Simulation summary

Hf1 N1 Ti4 (C2/c, #15) was studied in r2SCAN, where its unit cell volume equals 380.2 Å³ and its number of formula units Z equals 4.
Within PBEsol, C2 Mo1 Ta1 (Imm2, #44) is found to have a unit cell volume (Z = 2) of 85.82 Å³.
Cu1 F4 In1 (C2/m, #12) was studied in PET-OMat-S+D3(BJ) (machine-learned potential), where its unit cell volume equals 172.8 Å³ and its number of atoms in the cell equals 12.
CrFe4 (I4/mmm) was studied in PET-OMat-S (machine-learned potential), where its unit cell volume equals 114.0 Å³ and its number of formula units Z equals 2.
Within r2SCAN, Hf1 Nb2 O4 (I4₁/amd, #141) is found to have a unit cell volume of 310.5 Å³ and a number of formula units Z of 4.
ordered Sn₀.₁Si₀.₉ (I-4m2, #119) was studied in LDA, where its unit cell volume equals 423.0 Å³ and its number of atoms in the cell equals 20.
Within r2SCAN, Ba3 Ir1 Sr6 (Cmcm, #63) is found to have a unit cell volume (40 atoms) of 2134 Å³ and a volume per atom of 53.35 Å³.
Au1 In2 (P4/nmm, #129) was studied in PET-OMat-S (machine-learned potential) (remark: doubtful: it relaxed to a cell whose proportions differ from the given one's by over 8%), where its unit cell volume (6 atoms) equals 144.3 Å³.
Within PBEsol, Al1 Ni1 Rh1 Ti1 (P4mm, #99) is found to have a unit cell volume of 52.79 Å³, a number of formula units Z of 1 and a volume per atom of 13.20 Å³.
ZrFeRhIn (F-43m) was studied in r2SCAN, where its unit cell volume (16 atoms) equals 267.2 Å³ and its volume per atom equals 16.70 Å³.
Within SCAN+rVV10, Ag2 F4 O1 Ru1 S1 (Cm, #8) is found to have a unit cell volume (18 atoms) of 255.9 Å³ and a volume per atom of 14.22 Å³.
Within HSE06, Mg5 S3 Se1 Te1 (R3m, #160) is found to have a unit cell volume (hexagonal axes) of 761.8 Å³, a number of formula units Z of 3 and a volume per atom of 25.39 Å³.
Nb4CuSi (P4/mcc) was studied in r2SCAN+rVV10, where its unit cell volume (Z = 2) equals 192.6 Å³ and its volume per atom equals 16.05 Å³.
wurtzite cadmium(II) selenide (P6₃mc, #186) was studied in PBEsol, where its unit cell volume (4 atoms) equals 113.0 Å³.
Au1 I3 Rb4 (Cmmm, #65) was studied in PBEsol, where its unit cell volume equals 747.4 Å³ and its number of formula units Z equals 2.
Au1 Pd7 (Fm-3m, #225) was studied in PET-MAD-S 1.6 (machine-learned potential), where its unit cell volume (Z = 4) equals 489.4 Å³ and its volume per atom equals 15.29 Å³.